TaVN2 (P-6m2, hexagonal) by r2SCAN meta-GGA => average volume per atom 10 Å³ per atom